First-principles data

Rh3Fe2CuS8 (No. 160) by DFT-r2SCAN => mean on-site interatomic force constant (IFC) for Cu 91 N/m, mean on-site interatomic force constant (IFC) for Fe 137 N/m, mean on-site interatomic force constant (IFC) for Rh 246 N/m, mean on-site interatomic force constant (IFC) for S 168 N/m
Bi2YO4I (No. 123) by DFT-r2SCAN => mean on-site interatomic force constant (IFC) for Y 176 N/m, mean on-site interatomic force constant (IFC) for Bi 205 N/m, mean on-site interatomic force constant (IFC) for O 147 N/m, mean on-site interatomic force constant (IFC) for I 43 N/m
MgAs2O6 (No. 193) by DFT-r2SCAN => mean on-site interatomic force constant (IFC) for Mg 85 N/m, mean on-site interatomic force constant (IFC) for As 636 N/m, mean on-site interatomic force constant (IFC) for O 294 N/m
UFe4Al8 (I4/mmm) by DFT-r2SCAN => mean on-site interatomic force constant (IFC) for U 161 N/m, mean on-site interatomic force constant (IFC) for Fe 163 N/m, mean on-site interatomic force constant (IFC) for Al 129 N/m
Ga2Ag2SeS3 (No. 5) by DFT-r2SCAN => mean on-site interatomic force constant (IFC) for Ag 46 N/m, mean on-site interatomic force constant (IFC) for Ga 169 N/m, mean on-site interatomic force constant (IFC) for Se 138 N/m, mean on-site interatomic force constant (IFC) for S 145 N/m
Pt2Co2O7 (No. 227) by r²SCAN+U => mean on-site interatomic force constant (IFC) for Co 118 N/m, mean on-site interatomic force constant (IFC) for Pt 729 N/m, mean on-site interatomic force constant (IFC) for O 248 N/m
YBiO3 (Pnma) by DFT-r2SCAN => mean on-site interatomic force constant (IFC) for Y 204 N/m, mean on-site interatomic force constant (IFC) for Bi 223 N/m, mean on-site interatomic force constant (IFC) for O 132 N/m
chondrodite (Mg5Si2O8F2) by DFT-r2SCAN => mean on-site interatomic force constant (IFC) for Mg 175 N/m, mean on-site interatomic force constant (IFC) for Si 771 N/m, mean on-site interatomic force constant (IFC) for O 305 N/m, mean on-site interatomic force constant (IFC) for F 114 N/m
V2FeSe4 (No. 8) by DFT-r2SCAN => mean on-site interatomic force constant (IFC) for Fe 94 N/m, mean on-site interatomic force constant (IFC) for V 126 N/m, mean on-site interatomic force constant (IFC) for Se 128 N/m
Ba5PtSe4 (I4/mmm) by r²SCAN+rVV10 => mean on-site interatomic force constant (IFC) for Ba 66 N/m, mean on-site interatomic force constant (IFC) for Pt 35 N/m, mean on-site interatomic force constant (IFC) for Se 61 N/m
Cd3MgTe4 (No. 121) by r²SCAN+rVV10 => mean on-site interatomic force constant (IFC) for Mg 81 N/m, mean on-site interatomic force constant (IFC) for Cd 76 N/m, mean on-site interatomic force constant (IFC) for Te 103 N/m
Pd2Zr4N (No. 227) by DFT-r2SCAN => mean on-site interatomic force constant (IFC) for Zr 161 N/m, mean on-site interatomic force constant (IFC) for Pd 91 N/m, mean on-site interatomic force constant (IFC) for N 154 N/m
ScCoGe (Pnma) by DFT-r2SCAN => mean on-site interatomic force constant (IFC) for Sc 123 N/m, mean on-site interatomic force constant (IFC) for Co 140 N/m, mean on-site interatomic force constant (IFC) for Ge 176 N/m
HgCu2GeSe2S2 (No. 42) by DFT-r2SCAN => mean on-site interatomic force constant (IFC) for Cu 60 N/m, mean on-site interatomic force constant (IFC) for Hg 64 N/m, mean on-site interatomic force constant (IFC) for Ge 201 N/m, mean on-site interatomic force constant (IFC) for Se 134 N/m, mean on-site interatomic force constant (IFC) for S 134 N/m
Rh3Mg2O8 (No. 12) by DFT-r2SCAN => mean on-site interatomic force constant (IFC) for Mg 135 N/m, mean on-site interatomic force constant (IFC) for Rh 519 N/m, mean on-site interatomic force constant (IFC) for O 209 N/m
CrBiSe3 (No. 11) by r²SCAN+rVV10 => mean on-site interatomic force constant (IFC) for Bi 120 N/m, mean on-site interatomic force constant (IFC) for Cr 138 N/m, mean on-site interatomic force constant (IFC) for Se 100 N/m
Ni4Co3 (No. 139) by DFT-r2SCAN => mean on-site interatomic force constant (IFC) for Co 147 N/m, mean on-site interatomic force constant (IFC) for Ni 165 N/m
BaZnSnF6 (P3) by DFT-r2SCAN => mean on-site interatomic force constant (IFC) for Ba 95 N/m, mean on-site interatomic force constant (IFC) for Zn 176 N/m, mean on-site interatomic force constant (IFC) for Sn 134 N/m, mean on-site interatomic force constant (IFC) for F 78 N/m
indium titanate (In2TiO5) (No. 62) by DFT-r2SCAN => mean on-site interatomic force constant (IFC) for In 226 N/m, mean on-site interatomic force constant (IFC) for Ti 412 N/m, mean on-site interatomic force constant (IFC) for O 202 N/m
vaesite (nickel disulfide) by DFT-r2SCAN => mean on-site interatomic force constant (IFC) for Ni 109 N/m, mean on-site interatomic force constant (IFC) for S 177 N/m
terbium oxyhydroxide (TbO(OH)) (No. 11) by DFT-r2SCAN => mean on-site interatomic force constant (IFC) for Tb 260 N/m, mean on-site interatomic force constant (IFC) for O 270 N/m, mean on-site interatomic force constant (IFC) for H 284 N/m
Ni2Sc3Si3 (No. 63) by DFT-r2SCAN => mean on-site interatomic force constant (IFC) for Sc 125 N/m, mean on-site interatomic force constant (IFC) for Ni 127 N/m, mean on-site interatomic force constant (IFC) for Si 159 N/m
In2Cs3Cl9 (No. 167) by r²SCAN+rVV10 => mean on-site interatomic force constant (IFC) for Cs 25 N/m, mean on-site interatomic force constant (IFC) for In 172 N/m, mean on-site interatomic force constant (IFC) for Cl 65 N/m
Gd2NBr3 (P-1) by r²SCAN+rVV10 => mean on-site interatomic force constant (IFC) for Gd 178 N/m, mean on-site interatomic force constant (IFC) for N 204 N/m, mean on-site interatomic force constant (IFC) for Br 61 N/m